crystal; space group; system; functional; remark; result
orthorhombic CaLaPdZn; Amm2; (001) facet, La termination above Pd and, on the other side, Ca termination above Zn; DFT (r2SCAN); -; "mean surface energy 0.62 J/m²; mean tensile surface stress averaged over directions 0.8 N/m"
Pd3Ag4Au2; C2/m; -; DFT (r2SCAN); -; "mean Bader charge (Pd) -0.08 e; mean Bader charge (Ag) 0.16 e; mean Bader charge (Au) -0.20 e"
LaMg2Ge2; I4/mmm; -; DFT (r2SCAN); -; "shear modulus 39.1 GPa; Young's modulus 97.6 GPa; Poisson ratio 0.25; density 4.93 g/cm³; hydrostatic bulk modulus 63.9 GPa; universal anisotropy index 0.19"
ScTaRuIn; P4mm; -; DFT (r2SCAN); -; formation energy -0.37 eV/atom
Na3BaSr2Sb3; Amm2; at 600 K; r²SCAN+rVV10; -; "lattice thermal conductivity (a) 1.3 W/(m K); lattice thermal conductivity (b) 1.0 W/(m K); lattice thermal conductivity (c) 1.0 W/(m K)"
triclinic Dy(IO₃)₃·2H₂O; P1̄; -; r²SCAN+rVV10; -; "mean Bader basin volume (Dy) 12.9 Å³; mean Bader basin volume (H) 1.9 Å³; mean Bader basin volume (I) 16.0 Å³; mean Bader basin volume (O) 15.0 Å³"
monoclinic CsIn(TeO₃)BrCl; P2₁/c; -; hybrid DFT (HSE06); -; net magnetic moment 0.00 μB/atom
Ru3Al2Si3 (ruthenium aluminum silicide); P-1; Dy replacing Ru, Wyck. 2i, x/a = 0.04, y/b = 0.29, z/c = 0.42; r²SCAN with HSE06 band edges; 4f levels left out; "transition level above valence band (+1/0) 0.23 eV; transition level below conduction band (+1/0) 0.37 eV; transition level above valence band (0/-1) 0.30 eV; transition level below conduction band (0/-1) 0.30 eV"
trigonal Hf₃TaV₈; P3m1; -; DFT (r2SCAN); -; "states at Fermi level with spin-orbit coupling 1.28 per eV per atom; cohesive energy with spin-orbit coupling 5.23 eV/atom"
rhombohedral MnTi₃Se₆; R3̄; -; hybrid DFT (HSE06); -; theoretical least direct gap 0.90 eV
PtCoO₂(0001)/Ti₅Si₃(0001); -; -; r²SCAN+rVV10; -; "work of separation 6.78 J/m²; shortest distance across 2.38 Å; contact potential 2.04 eV"
monoclinic MgTi₂O₂(PO₄)₂; P2₁/c; -; r²SCAN+U; -; net magnetic moment 0.00 μB/atom
Ca6Ta7N14; P-1; -; DFT (r2SCAN); -; "width of the clear window above the lowest plasmon 0.00 eV; width of the hyperbolic range of photon energy 0.24 eV; chroma C* 19; lightness L* 50; redness a* -5; yellowness b* -18"
orthorhombic SrMgSi; Pnma; -; DFT (r2SCAN); -; "gap slope with pressure -35.1 meV/GPa; theoretical gap slope with log volume 1.56 eV; theoretical least direct gap slope with log volume 0.51 eV; hydrostatic bulk modulus 44.4 GPa"
Ni₃(BO₃)₂ kotoite; -; (001) facet, Ni termination above 2 O; r²SCAN+U; -; outer atoms move out from slab middle (Ni) -0.24 Å
tetragonal Ca₃Ga₂Sn₂SiO₁₂; I4₁/acd; -; Boltzmann equation in r²SCAN; -; "share of the lattice thermal conductivity that is tunnelling between modes at 300 K by the Boltzmann equation in r2SCAN 12.04 %; ratio of the best direction's lattice thermal conductivity to the worst's at 300 K by the Boltzmann equation in r2SCAN 1.32; lattice thermal conductivity in its worst direction at 300 K by the Boltzmann equation in r2SCAN 5.43 W/(m K); mean width of the phonons, as a share of their frequency, at 300 K by the Boltzmann equation in r2SCAN 1.23 %; mean lattice thermal conductivity in r2SCAN at 300 K 6.02 W/(m K)"
hexagonal Zr₃Co₂IrGa₃; P6̄2m; -; DFT (r2SCAN); -; "colour CIELAB (L*) 79; colour CIELAB (a*) -1; colour CIELAB (b*) 1; colour CIELAB (C*) 2"
orthorhombic Y₂Pd₂In; Immm; -; DFT (r2SCAN); -; "field gradient Vzz (In) 7.31 ×10²¹ V/m²; field gradient's asymmetry (In) 0.73; quadrupole coupling size (In) 136 MHz; highest NQR line (In) 21.7 MHz"
monoclinic CdSnGeO₅; C2/c; -; DFT (r2SCAN); -; "quadrupole coupling size (Ge) 13.6 MHz; highest NQR line (Ge) 2.11 MHz"
triclinic C₁₇H₁₃F₄NOS; P1̄; -; r²SCAN+rVV10 shifted to the HSE06 gap; -; "refractive index at long wavelengths 1.79; electronic permittivity 3.19; refractive index at 589 nm 1.84; birefringence at long wavelengths 0.328; birefringence at 589 nm 0.380; Abbe number 20"
tetragonal TiCoSi; P4/nmm; P = 5 GPa; BEEF-vdW; -; density of states within about 0.2 eV of the Fermi level 0.831 states/eV per atom
Ba2Ge2Te5; Pna21; Ge vacancy, site 4a at 0.06 0.52 0.36; r²SCAN+rVV10 with HSE06 band edges; further charges may be stable; "transition level above valence band (+2/0) 0.43 eV; transition level below conduction band (+2/0) 0.92 eV; transition level above valence band (0/-1) 1.02 eV; transition level below conduction band (0/-1) 0.33 eV; transition level above valence band (-1/-2) 1.04 eV; transition level below conduction band (-1/-2) 0.31 eV"
tetragonal SrIr₂Ge₂; I4/mmm; -; BLYP; -; density of states within about 0.2 eV of the Fermi level 0.262 states/eV per atom
monoclinic Mo₂VSe₅Te; Cm; 2D sheet, 1L; HSE12s; -; largest spin moment on one atom 1.638 μB